[r²SCAN+rVV10] RaMn2Sb2 (radium manganese antimonide) (I4/mmm): field gradient Vzz (Ra) = -5.97 ×10²¹ V/m², field gradient's asymmetry (Ra) = 0.00, field gradient Vzz (Mn) = 1.54 ×10²¹ V/m², field gradient's asymmetry (Mn) = 0.00, quadrupole coupling size (Mn) = 12.3 MHz, highest NQR line (Mn) = 3.69 MHz
[DFT (r2SCAN)] intermetallic Y2ScAl3 (P4/mmm): field gradient Vzz (Y) = -1.00 ×10²¹ V/m², field gradient's asymmetry (Y) = 0.00, field gradient Vzz (Sc) = 0.60 ×10²¹ V/m², field gradient's asymmetry (Sc) = 0.00, quadrupole coupling size (Sc) = 3.17 MHz, highest NQR line (Sc) = 0.679 MHz
[r²SCAN+rVV10] Ba2GdCl7 (barium gadolinium chloride) (P21/c): field gradient Vzz (Gd) = -7.14 ×10²¹ V/m², field gradient's asymmetry (Gd) = 0.75, quadrupole coupling size (Gd) = 219 MHz, highest NQR line (Gd) = 119 MHz
[DFT (r2SCAN)] intermetallic Fe2CoPt6 (Fmmm): field gradient Vzz (Fe) = -1.63 ×10²¹ V/m², field gradient's asymmetry (Fe) = 0.15, field gradient Vzz (Co) = -3.64 ×10²¹ V/m², field gradient's asymmetry (Co) = 0.27, quadrupole coupling size (Co) = 37.0 MHz, highest NQR line (Co) = 7.86 MHz
[DFT (r2SCAN)] BaSnO2 (barium tin oxide) (P21/c): field gradient Vzz (Ba) = 5.09 ×10²¹ V/m², field gradient's asymmetry (Ba) = 0.42, quadrupole coupling size (Ba) = 29.0 MHz, highest NQR line (Ba) = 14.9 MHz, field gradient Vzz (Sn) = -25.6 ×10²¹ V/m², field gradient's asymmetry (Sn) = 0.33
[r²SCAN+rVV10] C13H22N2O (P-1): field gradient Vzz (O) = -12.8 ×10²¹ V/m², field gradient's asymmetry (O) = 0.55, quadrupole coupling size (O) = 7.91 MHz, highest NQR line (O) = 2.25 MHz
[DFT (r2SCAN)] PtRuO4 (P21/c): field gradient Vzz (Ru) = 12.4 ×10²¹ V/m², field gradient's asymmetry (Ru) = 0.58, quadrupole coupling size (Ru) = 138 MHz, highest NQR line (Ru) = 39.2 MHz
[DFT (r2SCAN)] CaPtAuGe2 (calcium platinum gold germanide) (P4/nmm): field gradient Vzz (Ca) = 0.71 ×10²¹ V/m², field gradient's asymmetry (Ca) = 0.00, quadrupole coupling size (Ca) = 0.702 MHz, highest NQR line (Ca) = 0.150 MHz
[DFT (r2SCAN)] Na2Sn(CO3)(SO4) (P21/m): field gradient Vzz (Na) = 0.77 ×10²¹ V/m², field gradient's asymmetry (Na) = 0.84, quadrupole coupling size (Na) = 1.93 MHz, highest NQR line (Na) = 1.07 MHz, field gradient Vzz (Sn) = -22.5 ×10²¹ V/m², field gradient's asymmetry (Sn) = 0.25
[DFT (r2SCAN)] intermetallic La2Ni3CuGa4 (P-4m2): field gradient Vzz (La) = 4.48 ×10²¹ V/m², field gradient's asymmetry (La) = 0.39, quadrupole coupling size (La) = 22.3 MHz, highest NQR line (La) = 4.71 MHz, field gradient Vzz (Cu) = 2.68 ×10²¹ V/m², field gradient's asymmetry (Cu) = 0.00
[r²SCAN+rVV10] NaTlThCl6 (sodium thallium thorium chloride) (P-31c): field gradient Vzz (Th) = 2.02 ×10²¹ V/m², field gradient's asymmetry (Th) = 0.00, quadrupole coupling size (Th) = 152 MHz, highest NQR line (Th) = 45.6 MHz, field gradient Vzz (Cl) = 2.88 ×10²¹ V/m², field gradient's asymmetry (Cl) = 0.76
[DFT (r2SCAN)] intermetallic Pd4Pt4Ga (I4/mmm): field gradient Vzz (Pd) = 1.74 ×10²¹ V/m², quadrupole coupling size (Pd) = 27.7 MHz, highest NQR line (Pd) = 7.43 MHz, field gradient Vzz (Ga) = 1.09 ×10²¹ V/m², field gradient's asymmetry (Ga) = 0.00
[DFT (r2SCAN)] intermetallic Hf2Pd4Au3 (C2/m): field gradient Vzz (Hf) = 4.61 ×10²¹ V/m², quadrupole coupling size (Hf) = 376 MHz, highest NQR line (Hf) = 79.6 MHz
[DFT (r2SCAN)] YPt2Zn4 (P42/mnm): field gradient Vzz (Y) = -4.16 ×10²¹ V/m², field gradient's asymmetry (Y) = 0.26, field gradient Vzz (Zn) = 6.27 ×10²¹ V/m², field gradient's asymmetry (Zn) = 0.29, quadrupole coupling size (Zn) = 18.5 MHz, highest NQR line (Zn) = 5.46 MHz
[r²SCAN+U+rVV10] RbKFeCl4 (P21): field gradient Vzz (Rb) = -1.57 ×10²¹ V/m², field gradient's asymmetry (Rb) = 0.03, quadrupole coupling size (Rb) = 5.06 MHz, highest NQR line (Rb) = 2.53 MHz, field gradient Vzz (K) = -0.94 ×10²¹ V/m², field gradient's asymmetry (K) = 0.21
[DFT (r2SCAN)] Ba2BiRuO6 (P63/mmc): field gradient Vzz (Bi) = -16.2 ×10²¹ V/m², field gradient's asymmetry (Bi) = 0.00, quadrupole coupling size (Bi) = 166 MHz, highest NQR line (Bi) = 27.6 MHz, field gradient Vzz (Ru) = 0.72 ×10²¹ V/m², field gradient's asymmetry (Ru) = 0.12